Simulation summary

Q: What does LDA give for Ag2CdGeSeS3 (Cm) (remark: doubtful: it includes the strain energy of another functional's geometry)?
A: The energy of mixing ΔE_mix (reference states: Ag2CdGeS4 and Ag2CdGeSe4, both in space group I-42m) is 1.623 meV/atom.